Simulation summary

Formula & Symmetry & Theory & Calculated band gap E_g [eV] \\
\hline
Sr2PaP3 & C2/m & DD-RSH-CAM with spin-orbit coupling & 1.4 \\